First-principles data

orthorhombic CoNi5LiO8 [Immm, orthorhombic] / r2SCAN+U / net moment 0.00 μB/formula unit
trigonal Ir2SrO6 [P-31m, trigonal] / DFT-LDA (remark: other calculations of this phase find no net moment) / net moment 1.57 μB/formula unit